[r2SCAN meta-GGA] Zr3SnN (space group Cmcm, No. 63): bulk elastic modulus = 144 GPa